First-principles data

We ran PBEsol on Sr4Ir4AlSnSi2 (I4mm) and found that its unit-cell volume (24 atoms) is 554.6 Å³ and its volume per atom is 23.11 Å³.
We ran PET-OMAD-S (machine-learned potential) on LuAu4 (I4/mmm) and found that its conventional cell volume (10 atoms) is 193.9 Å³ and its volume per atom is 19.39 Å³.
We ran r²SCAN+rVV10 on WMo3S8 (Imm2) and found that its unit cell volume is 434.1 Å³, its number of formula units Z is 2 and its volume per atom is 18.09 Å³.
We ran PBEsol on B2NP (R3m) and found that its unit cell volume (hexagonal axes, Z = 3) is 104.5 Å³.
When LaAsO3 (R3m) is calculated with PBEsol0+SOC, the volume of the conventional unit cell (hexagonal axes, Z = 3) is 295.8 Å³ and the volume per atom is 19.72 Å³.
When BaZnGe (P-6m2) is calculated with r2SCAN, the volume of the unit cell (3 atoms) is 82.44 Å³.
When ordered In0.5Ga1.5O3 (R3) is calculated with GFN1-xTB (tight binding), the conventional cell volume (hexagonal axes, 30 atoms) is 331.9 Å³.
When K5LiBi2 (P63/mmc) is calculated with r²SCAN+rVV10, the volume of the unit cell is 670.1 Å³, the number of formula units Z is 2 and the volume per atom is 41.88 Å³.